InAl$_2$As$_3$ [Cc] by r2SCAN+rVV10 and r2SCAN → maximum longitudinal piezoelectric stress coefficient 0.04 C/m², effective d$_{33}$ along the optimum direction 0.4 pC/N, maximum shear piezoelectric coefficient d 0.6 pC/N, hydrostatic piezoelectric strain coefficient (magnitude) 0.0 pC/N, maximum g$_{33}$ over all directions 3.7 mV m/N, maximum thickness-mode electromechanical coupling coefficient k_t² 0.0 %
BiNiB$_3$O$_7$ [Aem2] by r2SCAN+U and HSE06 → maximum longitudinal piezoelectric stress coefficient 1.60 C/m², effective d$_{33}$ along the optimum direction 5.0 pC/N, maximum shear piezoelectric coefficient d 8.2 pC/N, hydrostatic piezoelectric strain coefficient (magnitude) 7.5 pC/N, maximum g$_{33}$ over all directions 41.1 mV m/N, maximum thickness-mode electromechanical coupling coefficient k_t² 7.1 %
half-Heusler NdPdBi by r2SCAN+rVV10 and r2SCAN → maximum longitudinal piezoelectric stress coefficient 0.32 C/m², effective d$_{33}$ along the optimum direction 4.1 pC/N, maximum shear piezoelectric coefficient d 7.1 pC/N, hydrostatic piezoelectric strain coefficient (magnitude) 0.0 pC/N, maximum g$_{33}$ over all directions 21.0 mV m/N, maximum thickness-mode electromechanical coupling coefficient k_t² 0.4 %
Hf$_2$Pd$_2$GaBi [I-42d] by DFT (r2SCAN) → maximum longitudinal piezoelectric stress coefficient 0.24 C/m², effective d$_{33}$ along the optimum direction 1.8 pC/N, maximum shear piezoelectric coefficient d 3.7 pC/N, hydrostatic piezoelectric strain coefficient (magnitude) 0.0 pC/N, maximum g$_{33}$ over all directions 8.6 mV m/N, maximum thickness-mode electromechanical coupling coefficient k_t² 0.1 %
Na$_3$VOS$_3$ [Cmc2$_1$] by DFT (r2SCAN) → maximum longitudinal piezoelectric stress coefficient 0.22 C/m², effective d$_{33}$ along the optimum direction 6.3 pC/N, maximum shear piezoelectric coefficient d 10.4 pC/N, hydrostatic piezoelectric strain coefficient (magnitude) 0.6 pC/N, maximum g$_{33}$ over all directions 113 mV m/N, maximum thickness-mode electromechanical coupling coefficient k_t² 1.7 %
SbP$_5$ [Cm] by r2SCAN+rVV10 and r2SCAN → maximum longitudinal piezoelectric stress coefficient 0.54 C/m², effective d$_{33}$ along the optimum direction 14.6 pC/N, maximum shear piezoelectric coefficient d 23.7 pC/N, hydrostatic piezoelectric strain coefficient (magnitude) 12.4 pC/N, maximum g$_{33}$ over all directions 122 mV m/N, maximum thickness-mode electromechanical coupling coefficient k_t² 5.1 %
BaCu$_2$V$_2$O$_8$ [I-42d] by r2SCAN and HSE06 → maximum longitudinal piezoelectric stress coefficient 0.16 C/m², effective d$_{33}$ along the optimum direction 2.9 pC/N, maximum shear piezoelectric coefficient d 17.4 pC/N, hydrostatic piezoelectric strain coefficient (magnitude) 0.0 pC/N, maximum g$_{33}$ over all directions 26.7 mV m/N, maximum thickness-mode electromechanical coupling coefficient k_t² 0.1 %
Cu$_5$Sc$_5$O$_{13}$ [P1] by PBEsol+U → maximum longitudinal piezoelectric stress coefficient 1.86 C/m², effective d$_{33}$ along the optimum direction 10.6 pC/N, maximum shear piezoelectric coefficient d 17.3 pC/N, hydrostatic piezoelectric strain coefficient (magnitude) 8.2 pC/N, maximum g$_{33}$ over all directions 35.0 mV m/N, maximum thickness-mode electromechanical coupling coefficient k_t² 5.1 %
HfZrS$_6$ [Pm] by r2SCAN+rVV10 and r2SCAN → maximum longitudinal piezoelectric stress coefficient 0.02 C/m², effective d$_{33}$ along the optimum direction 0.5 pC/N, maximum shear piezoelectric coefficient d 0.7 pC/N, hydrostatic piezoelectric strain coefficient (magnitude) 0.4 pC/N, maximum g$_{33}$ over all directions 9.4 mV m/N, maximum thickness-mode electromechanical coupling coefficient k_t² 0.0 %
MgAgAs-type TiPtGe by DFT (r2SCAN) → maximum longitudinal piezoelectric stress coefficient 0.00 C/m², effective d$_{33}$ along the optimum direction 0.0 pC/N, maximum shear piezoelectric coefficient d 0.0 pC/N, hydrostatic piezoelectric strain coefficient (magnitude) 0.0 pC/N, maximum g$_{33}$ over all directions 0.0 mV m/N, maximum thickness-mode electromechanical coupling coefficient k_t² 0.0 %
GeSi$_7$O$_{16}$ [P3$_1$21] by DFT (r2SCAN) → maximum longitudinal piezoelectric stress coefficient 0.18 C/m², effective d$_{33}$ along the optimum direction 2.8 pC/N, maximum shear piezoelectric coefficient d 5.6 pC/N, hydrostatic piezoelectric strain coefficient (magnitude) 0.0 pC/N, maximum g$_{33}$ over all directions 67.0 mV m/N, maximum thickness-mode electromechanical coupling coefficient k_t² 1.0 %
Co$_3$MnSe$_4$ [P-43m] by r2SCAN+U and PBEsol+U → maximum longitudinal piezoelectric stress coefficient 0.26 C/m², effective d$_{33}$ along the optimum direction 6.1 pC/N, maximum shear piezoelectric coefficient d 10.5 pC/N, hydrostatic piezoelectric strain coefficient (magnitude) 0.0 pC/N, maximum g$_{33}$ over all directions 63.2 mV m/N, maximum thickness-mode electromechanical coupling coefficient k_t² 1.2 %